{"formula": "MgAg2Te2", "sg": "P-3m1", "xc": "PBEsol", "lowest q = 0 optical phonon frequency ν_opt (minus sign if imaginary) [cm^-1]": 66.89, "orientation-averaged linear thermal expansion coefficient α_L(300 K) [10⁻⁶/K]": 19.00, "α_⊥c(300 K) [10⁻⁶/K]": 23.96, "c-axis coefficient of thermal expansion (CTE) at 300 K [10⁻⁶/K]": 9.079, "mode-averaged Grüneisen parameter at T = 300 K": 1.935, "heat capacity C_p at 300 K [J/(mol K)]": 125.70}
{"formula": "Sc6AlP2Se3", "sg": "C2/m", "xc": "r2SCAN", "ΔE_hull [meV atom⁻¹]": 95, "cohesive energy [eV/atom]": 5.04, "density of states at the Fermi energy [per eV per atom]": 0.32, "band-structure Sommerfeld coefficient γ_band [mJ/(mol K²)]": 9.0, "mass density [g/cm^3]": 4.08}